Q: What does r²SCAN give for Cu₂Ag₅ (space group I4/mmm)?
A: The mean Bader basin volume V_Bader of Cu is 12.2 Å³ and the mean Bader basin volume V_Bader of Ag is 17.0 Å³.